DFT results

KTaMoO6 in R3m, no. 160 | LDA | magnetic moment 0.00 μB per atom